Calculated properties

Within r²SCAN+rVV10 with HSE06 band edges, ordered CdSn0.5Si0.5As2 (I-4, No. 82) is found to have a p-type pinning energy E_pin(p) − E_VBM of 0.01 eV and an n-type doping limit (E_CBM − EF) of -0.31 eV.
O5Te2 (P2_1, No. 4) was studied in r²SCAN with HSE06 band edges, where its p-type pinning energy E_pin(p) − E_VBM equals 0.99 eV and its n-type doping limit (E_CBM − EF) equals 0.10 eV.
As4Ba2Sr (Fdd2, No. 43) was studied in r²SCAN+rVV10 with HSE06 band edges, where its p-type pinning energy E_pin(p) − E_VBM equals -0.15 eV and its n-type doping limit (E_CBM − EF) equals -0.45 eV.
post-aragonite BaCO3 was studied in r²SCAN with HSE06 band edges (remark: only lower bounds), where its p-type pinning energy E_pin(p) − E_VBM equals 0.88 eV and its n-type doping limit (E_CBM − EF) equals 1.74 eV.
norsethite BaC2MgO6 (R-3c, No. 167) was studied in r²SCAN with HSE06 band edges (remark: only lower bounds), where its p-type pinning energy E_pin(p) − E_VBM equals 0.80 eV and its n-type doping limit (E_CBM − EF) equals 2.01 eV.